First-principles data

zirconium ruthenium oxide (Zr6RuO) [R-3, #148] by r2SCAN, for the best-conducting or the mean polarisation (remark: above a zero of ε1 at 0.88 eV that is too damped to count) → lowest plasmon energy (best-conducting or mean polarization) 15.52 eV
K-Hg compound KHg [Pm-3m, #221] by r2SCAN+rVV10, for the best-conducting or the mean polarisation → lowest plasmon energy (best-conducting or mean polarization) 2.71 eV